DFT results

[HSE] Fe3InPb2 [Cmmm]: volume per atom = 21.0 Å³/atom